{"formula": "Zn3RuLa4", "sg": "I4/mmm", "xc": "DFT (r2SCAN)", "distance to the convex hull [meV atom⁻¹]": 63, "cohesive energy E_c [eV/atom]": 3.60, "D(E_F) [per eV per atom]": 0.62, "bare Sommerfeld coefficient [mJ/(mol K²)]": 11.60, "ρ_calc [g cm⁻³]": 7.00}
{"formula": "InRh2La5", "sg": "I4/mcm", "xc": "DFT (r2SCAN)", "distance to the convex hull [meV atom⁻¹]": 14, "cohesive energy E_c [eV/atom]": 4.74, "D(E_F) [per eV per atom]": 0.85, "bare Sommerfeld coefficient [mJ/(mol K²)]": 16.00, "ρ_calc [g cm⁻³]": 7.17}
{"formula": "AgPt9V2", "sg": "P4/mmm", "xc": "DFT (r2SCAN)", "distance to the convex hull [meV atom⁻¹]": 5, "cohesive energy E_c [eV/atom]": 5.66, "D(E_F) [per eV per atom]": 0.90, "bare Sommerfeld coefficient [mJ/(mol K²)]": 25.6, "ρ_calc [g cm⁻³]": 18.09, "formation energy per atom including spin-orbit coupling [eV/atom]": -0.362}
{"formula": "ZnGaSn", "sg": "F-43m", "xc": "DFT (r2SCAN)", "distance to the convex hull [meV atom⁻¹]": 118, "cohesive energy E_c [eV/atom]": 2.41, "D(E_F) [per eV per atom]": 0.36, "bare Sommerfeld coefficient [mJ/(mol K²)]": 2.58, "ρ_calc [g cm⁻³]": 6.55, "formation energy per atom including spin-orbit coupling [eV/atom]": 0.120}
{"formula": "Fe4HfSb", "sg": "F-43m", "xc": "DFT (r2SCAN)", "distance to the convex hull [meV atom⁻¹]": 85, "cohesive energy E_c [eV/atom]": 4.72, "D(E_F) [per eV per atom]": 0.21, "bare Sommerfeld coefficient [mJ/(mol K²)]": 2.94, "ρ_calc [g cm⁻³]": 9.97, "formation energy per atom including spin-orbit coupling [eV/atom]": -0.122}
{"formula": "Pt3NiCo4", "sg": "Immm", "xc": "DFT (r2SCAN)", "distance to the convex hull [meV atom⁻¹]": 20, "cohesive energy E_c [eV/atom]": 5.18, "D(E_F) [per eV per atom]": 0.77, "bare Sommerfeld coefficient [mJ/(mol K²)]": 14.64, "ρ_calc [g cm⁻³]": 14.4, "formation energy per atom including spin-orbit coupling [eV/atom]": -0.101}
{"formula": "Sr2Mg15Al2", "sg": "R-3m", "xc": "DFT (r2SCAN)", "distance to the convex hull [meV atom⁻¹]": 33, "cohesive energy E_c [eV/atom]": 1.96, "D(E_F) [per eV per atom]": 0.33, "bare Sommerfeld coefficient [mJ/(mol K²)]": 14.8, "ρ_calc [g cm⁻³]": 2.10}
{"formula": "Zn3Ni4", "sg": "R-3", "xc": "DFT (r2SCAN)", "distance to the convex hull [meV atom⁻¹]": 24, "cohesive energy E_c [eV/atom]": 3.48, "D(E_F) [per eV per atom]": 0.61, "bare Sommerfeld coefficient [mJ/(mol K²)]": 10.01, "ρ_calc [g cm⁻³]": 8.98}
{"formula": "RhNbSi", "sg": "F-43m", "xc": "DFT (r2SCAN)", "lowest zone-centre optic mode frequency (negative when imaginary) [cm-1]": 249.2, "mean coefficient of linear thermal expansion at T = 300 K [10⁻⁶/K]": 5.449, "heat-capacity-weighted average of the mode Grüneisen parameters at 300 K": 1.496, "constant-pressure heat capacity (Cp) at 300 K [J/(mol K)]": 67.41, "298.15 K entropy [J/(mol K)]": 75.03}
{"formula": "Ta3FeS6", "sg": "P6322", "xc": "DFT (r2SCAN)", "distance to the convex hull [meV atom⁻¹]": 0.0, "cohesive energy E_c [eV/atom]": 5.79, "D(E_F) [per eV per atom]": 0.34, "bare Sommerfeld coefficient [mJ/(mol K²)]": 8.0, "ρ_calc [g cm⁻³]": 7.40, "formation energy per atom including spin-orbit coupling [eV/atom]": -1.154}
{"formula": "Ga3V4Nb", "sg": "Im-3m", "case": "double counting: fixed, bands: r2scan, kelvin: 600", "xc": "r2SCAN+DMFT at 600 K with a fixed double counting", "percentage of magnetic-ion-derived states at the poorer edge of the DMFT gap E_g, reported as 0 if E_g is zero or set by a wide band [%]": 0.00, "electronic heat capacity coefficient by DMFT [mJ/(mol K²)]": 43.2}
{"formula": "δ′-NbN", "sg": "P63/mmc", "case": "-1.6% uniaxial strain along [0001]", "xc": "PBEsol+DMFT", "electronic specific-heat coefficient γ [mJ/(mol K²)]": 1.048, "measured": "unstrained NbN (phase not stated): Sommerfeld coefficient 2.6 mJ/(mol K²) (low-temperature specific heat)"}